According to PBEsol, monoclinic SnPbGe7Si [Cm] has a conventional cell volume of 503.7 Å³ and a number of formula units Z of 2.